compound  space group  functional  result
Mg(NO₃)₂·2H₂O  #14  r2SCAN+rVV10  highest phonon frequency 3693 cm-1; highest longitudinal phonon frequency at gamma 3693 cm-1; mean phonon frequency 849 cm-1; Debye temperature of the mean phonon frequency 1628 K; widest phonon gap 1904 cm-1; zero point energy 157.8 meV/atom
Mn(C₄H₄N₂)₂(SeCN)₂  #12  r2SCAN+rVV10  highest phonon frequency 3194 cm-1; mean phonon frequency 961 cm-1; Debye temperature of the mean phonon frequency 1843 K; widest phonon gap 1075 cm-1; zero point energy 178.7 meV/atom; isochoric specific heat at 298 K 0.725 J/(g K)